DFT results

## Ho2NiAgSb2 (space group P-4m2)
DFT (PBEsol) results
calculated density: 9.25 g cm⁻³
density of states at the Fermi energy: 0.34 per eV per atom

## tetragonal LiTiO2 (space group I41/amd)
DFT (PBEsol) results
remark: without LO-TO splitting
highest Γ-point phonon frequency: 516 cm-1

## MnBiSbTe4, sheet, +1.2% biaxial strain in its plane
r2SCAN+rVV10 results
mh* (harmonic average over directions): 0.285 m_0
largest single-site spin moment (m_max): 4.366 μB

## orthorhombic NbRhSi (space group Pnma)
DFT (PBEsol) results
calculated density: 8.59 g cm⁻³
density of states at the Fermi energy: 0.21 per eV per atom

## CdCl2 (space group R-3m)
TASK results
theoretical Eg^dir − Eg (TASK): 0.20 eV

## BNO4 (space group I-4)
DFT (PBEsol) results
polycrystalline shear modulus in the Voigt-Reuss-Hill approximation: 98.44 GPa
E_Hill: 232.6 GPa
elastic stiffness constant C11: 247.4 GPa
elastic stiffness constant C12: -9.08 GPa
elastic stiffness constant C13: 103.7 GPa

## aluminium arsenide, under 2 GPa pressure
r2SCAN meta-GGA results
average electron effective mass: 0.31 m_0
measured: AlAs (F-43m) at ambient pressure: electron mass = 0.71 m_e (low temperature)

## triclinic Li2UMo2O10 (space group P-1)
r2SCAN meta-GGA results
calculated density: 4.40 g cm⁻³
decomposition energy (negative if stable): -2 meV atom⁻¹
cohesive energy: 5.73 eV/atom

## orthorhombic LiNiRuGe (space group Pnma)
DFT (PBEsol) results
theoretical Eg: 0.00 eV

## Er3Tl (space group Pm-3m)
PBEsol, Reuss's bound at 300 K results
BR (300 K, PBEsol): 53 GPa

## trigonal CsTa3O6(SeO3)2 (space group P-3m1)
r2SCAN meta-GGA results
ΔHf: -2.32 eV/atom

## orthorhombic Ca2HfS4 (space group Pbam)
r2SCAN+rVV10 results
total magnetic moment per atom: 0.00 μB per atom

## gallium monoarsenide, under 6 GPa pressure
DFT (PBEsol) results
cell length a: 5.525 Å
calculated density: 5.698 g cm⁻³
⟨dNN⟩: 2.392 Å
min. Ga–1NN distance: 2.392 Å
longest Ga–neighbour distance in the first coordination sphere: 2.392 Å
ΔV/V: -7.078 %
measured: GaAs (F-43m) at ambient pressure: density = 5.32 g/cm³ (semi-insulating); GaAs (zincblende, F-43m) at ambient pressure: a = 5.653 Å (table headed low temperature)

## monoclinic ThP2 (space group P21/m)
r2SCAN meta-GGA results
total magnetic moment per atom: 0.00 μB per atom

## triclinic ordered Ta0.5Nb2.5CN2 (space group P1), neutral nitrogen monovacancy (V_N) (site 3 of 4), calculated in a cell of 24 atoms
DFT (PBEsol) results
mean outward NN displacement Δr around the defect: 0.006 Å
largest atomic shift in the host crystal: 0.042 Å

## rhombohedral RbYS2 (space group R-3m)
r2SCAN meta-GGA results
remark: without LO-TO splitting
highest Γ-point phonon frequency: 273 cm-1